Computed values

## AgTaF6 (Fm-3m)
DFT-PBE results
net magnetic moment per f.u.: 0.00 μ_B

## monoclinic Te₇SCl₂ (Cm)
r2SCAN+D4 results
net magnetic moment per f.u.: 0.00 μ_B

## In3Al2N5 (R3m)
DFT-r2SCAN results
net magnetic moment per f.u.: 0.00 μ_B

## tetragonal Ga₂₄AuCo₁₁ (I4/mmm)
DFT-r2SCAN results
remark: the magnetic order is undecided
net magnetic moment per f.u.: 0.4 μ_B

## kesterite Cu2ZnSnSe4 (I-4)
DFT-HSE06 results
net magnetic moment per f.u.: 0.00 μ_B

## SnB2O3F2 (P3)
r2SCAN+rVV10 results
net magnetic moment per f.u.: 0.00 μ_B

## orthorhombic MnCs₂Po₂ (Ibam)
r2SCAN+rVV10 results
net magnetic moment per f.u.: 0.00 μ_B

## AgMgInTe3 (C2221)
r2SCAN+rVV10 results
net magnetic moment per f.u.: 0.00 μ_B

## LiCN (P63mc)
DFT-HSE06 results
net magnetic moment per f.u.: 0.00 μ_B

## orthorhombic AuBiSeBr₂ (Cmcm)
r2SCAN+D4 results
net magnetic moment per f.u.: 0.00 μ_B

## Fe4CoNi2 (Fmm2)
N12 results
remark: another spin order may be lower
net magnetic moment per f.u.: 12.50 μ_B

## CsMoBr6 (C2/c)
r2SCAN+U+rVV10 results
net magnetic moment per f.u.: 1.00 μ_B

## Au2CoGeS4 (Pmn21)
DFT-r2SCAN results
remark: not the ground state
net magnetic moment per f.u.: 3.00 μ_B

## hexagonal VWS₂Se₂ (P-6m2)
DFT-PBEsol results
net magnetic moment per f.u.: 0.61 μ_B

## CsPrCdSe3 (Cmcm)
DFT-PBEsol results
remark: other calculations of this phase find no net moment
net magnetic moment per f.u.: 2.00 μ_B

## SrMnHgGa2 (P4/mmm)
PBEsol+SOC results
remark: another spin order may be lower
net magnetic moment per f.u.: 0.86 μ_B

## monoclinic Pd₈PtFeMn₂ (Cm)
DFT-r2SCAN results
remark: another spin order may be lower
net magnetic moment per f.u.: 14.36 μ_B

## rhombohedral SnHfPb₂O₆ (R3)
DFT-r2SCAN results
net magnetic moment per f.u.: 0.00 μ_B

## ZrWFe2 (P4/mmm)
rMS-RPBEl results
remark: another spin order may be lower
net magnetic moment per f.u.: 2.09 μ_B

## rhombohedral Fe₂CO (R-3m)
DFT-r2SCAN results
remark: another spin order may be lower
net magnetic moment per f.u.: 4.17 μ_B

## Ca15OsO16 (P4/mmm)
DFT-r2SCAN results
net magnetic moment per f.u.: 0.00 μ_B

## monoclinic BiNa₃O₄ (P2/c)
DFT-PBE results
net magnetic moment per f.u.: 0.00 μ_B

## orthorhombic In₂CdGeN₄ (Pmn2₁)
DFT-r2SCAN results
net magnetic moment per f.u.: 0.00 μ_B

## rhombohedral In₂Ca₃Te₄ (R-3m)
DFT-r2SCAN results
net magnetic moment per f.u.: 0.00 μ_B